Q: What does r²SCAN + spin-orbit coupling give for negative charge carriers (e⁻) in Bi6O20P4Sr in No. 2?
A: The highest power factor over relaxation time (300 K) is 9.9 ×10¹⁰ W/(m K² s), the highest power factor over relaxation time (600 K) is 12 ×10¹⁰ W/(m K² s) and the highest power factor over relaxation time (900 K) is 12 ×10¹⁰ W/(m K² s).

Task: estimate the HSE06 + spin-orbit coupling result for negative charge carriers (e⁻) in zinc molybdenum oxide (ZnMoO4) in No. 15.
Answer: highest power factor over relaxation time (300 K) 8.8 ×10¹⁰ W/(m K² s), highest power factor over relaxation time (600 K) 20 ×10¹⁰ W/(m K² s) and highest power factor over relaxation time (900 K) 28 ×10¹⁰ W/(m K² s)

Task: estimate the HSE06 + spin-orbit coupling result for holes in Ba6BiP3 in P21/m.
Answer: highest power factor over relaxation time (300 K) 6.2 ×10¹⁰ W/(m K² s), highest power factor over relaxation time (600 K) 12 ×10¹⁰ W/(m K² s) and highest power factor over relaxation time (900 K) 16 ×10¹⁰ W/(m K² s)

Task: estimate the HSE06 + spin-orbit coupling result for holes in the valence band of zinc-blende ZnPo.
Answer: highest power factor over relaxation time (300 K) 3.6 ×10¹⁰ W/(m K² s), highest power factor over relaxation time (600 K) 10 ×10¹⁰ W/(m K² s) and highest power factor over relaxation time (900 K) 20 ×10¹⁰ W/(m K² s)

Task: estimate the r²SCAN + spin-orbit coupling result for holes in the valence band of AlBCu2Se4 in No. 82.
Answer: highest power factor over relaxation time (with a coefficient of at least 100 microvolt per K, 300 K) 14 ×10¹⁰ W/(m K² s)

Q: What does HSE06 + spin-orbit coupling give for holes in the valence band of La3O6Sn in No. 148 (remark: The holes are so heavy that they may hop rather than move in bands, which the calculation assumes)?
A: The highest power factor over relaxation time (300 K) is 5.0 ×10¹⁰ W/(m K² s), the highest power factor over relaxation time (600 K) is 3.8 ×10¹⁰ W/(m K² s) and the highest power factor over relaxation time (900 K) is 2.8 ×10¹⁰ W/(m K² s).

Q: What does r²SCAN + spin-orbit coupling give for negative charge carriers (e⁻) in strontium triarsenide (SrAs3) in No. 12 (remark: The undoped crystal's own electrons and holes change the coefficient by 10 μV/K or more up to 10²⁰ per cm³ at 300 K, up to 10²⁰ at 600 K and up to 10²⁰ at 900 K, and the second set's often at heavier doping and lower temperature too. Those values, of which some even have their sign reversed, hang on the overlap, and on giving electrons and holes the same relaxation time. r2SCAN can close a real gap)?
A: The highest power factor over relaxation time (300 K) is 8.4 ×10¹⁰ W/(m K² s), the highest power factor over relaxation time (600 K) is 30 ×10¹⁰ W/(m K² s) and the highest power factor over relaxation time (900 K) is 55 ×10¹⁰ W/(m K² s).

Task: estimate the r²SCAN + spin-orbit coupling result for negative charge carriers (e⁻) in Se2Te in No. 166 (remark: The undoped crystal's own electrons and holes change the coefficient by 10 μV/K or more up to 10¹⁸ per cm³ at 300 K, up to 10¹⁹ at 600 K and up to 10¹⁹ at 900 K, and the second set's often at heavier doping and lower temperature too. Those values hang on the gap, and on giving electrons and holes the same relaxation time. r2SCAN usually makes a gap too narrow. HSE06 gives these bands a gap of 0.21 eV).
Answer: highest power factor over relaxation time (with a coefficient of at least 100 microvolt per K, 300 K) 0.91 ×10¹⁰ W/(m K² s) and highest power factor over relaxation time (with a coefficient of at least 100 microvolt per K, 600 K) 3.1 ×10¹⁰ W/(m K² s)